Crystal  Symmetry  Functional  Remark  Result
Magnéli phase V5O9  P-1  HSE06+D3  -  total spin moment per formula unit 7.0 μB
trigonal Co5Pd4Ni  P3m1  DFT (LDA)  another spin order may be lower  total magnetic moment 10.70 μB per formula unit